We ran DFT (PBEsol) on the (001) face of monoclinic Sc5Rh (space group No. 12) and found that its work function is 3.31 eV.